## Fe3Te4O12 (P21/c, monoclinic)
r2SCAN+U results
DOS effective mass m_d* of the conduction band: 19 m0
effective conduction band density of states (300 K): 2.1e+21 cm^-3
energy separation to the next conduction band of the same spin: 0.00 eV
m_h: 6.0 m0
m_h* (DOS): 9.2 m0
effective density of states in the valence band at 300 K: 7e+20 cm^-3

## GaAgCoLa2 (P21/m, monoclinic)
DFT (r2SCAN) results
Fermi-level DOS projected onto La 5d orbitals (per eV per La atom): 0.87
Fermi-level DOS projected onto La 4f orbitals (per eV per La atom): 0.099
Fermi-level DOS projected onto Co 3d orbitals (per eV per Co atom): 0.56
Fermi-level DOS projected onto Ag 4d orbitals (per eV per Ag atom): 0.060
Fermi-level DOS projected onto Ga 4s orbitals (per eV per Ga atom): 0.030
Fermi-level DOS projected onto Ga 4p orbitals (per eV per Ga atom): 0.76

## GaKF4 (Cmcm, orthorhombic)
DFT (r2SCAN) results
distance to the convex hull: 0.0 meV/atom
crystal binding energy relative to isolated atoms: 4.23 eV/atom
density: 3.49 g/cc

## Cu4HfSi2 (P42/mnm, tetragonal)
hybrid DFT (HSE06) results
calculated electronic band gap: 0.00 eV

## AlTa4C3 MAX phase
Ziman's formula (on r2SCAN's electron-phonon coupling, with PBEsol's spin-orbit correction) results
d ln ρ_e-ph/dT at T = 300 K (r2SCAN, SOC-corrected where applicable): 0.410 % per K

## a-As14Se86
r2SCAN+rVV10 results
remark: a learned potential made the glass; this method failed its lab check; its conductivities tend to be low
harmonic Allen-Feldman heat conductivity at 300 K: 0.134 W/m-K
coefficient of thermal diffusivity at 300 K: 0.105 mm²/s

## BiSc2Sb (R-3m, rhombohedral), spin-orbit: if heavy
the bands' velocities (r2SCAN, with PBEsol's spin-orbit correction) results
unscreened free-carrier plasma energy (r2SCAN meta-GGA, any SOC correction included): 2.46 eV

## KRbSiTeS2 (C2/m, monoclinic)
hybrid DFT (HSE06) results
calculated minimum direct band gap: 3.09 eV
calculated band gap in the presence of spin-orbit coupling: 2.95 eV
calculated min. direct gap (incl. SOC): 2.95 eV

## In5Ca6Ge (Cmmm, orthorhombic)
DFT (r2SCAN) results
maximum ρλ over the transport axes: 21.0 ×10⁻¹⁶ Ω m²

## Sc3SiSe (P21/m, monoclinic)
DFT (r2SCAN) results
C11: 114 GPa
C12: 50.6 GPa
C13: 39.1 GPa
C22: 134 GPa
C23: 36.2 GPa
C33: 141 GPa

## PdNiCaO4 (Imma, orthorhombic)
r2SCAN+U results
average on-site plus induced spin moment μ_s per Ni: 2 μ_B

## Ta2ZrTe6 (C2/m, monoclinic)
r2SCAN+rVV10 results
remark: metallic, and in good metals electrons carry most of the heat
K/G: 1.43
v_l: 2.79 km/s
transverse speed of sound: 1.68 km/s
mean acoustic wave velocity: 1.86 km/s
Debye temperature θ_D: 181 K
amorphous limit of the lattice thermal conductivity: 0.37 W/m-K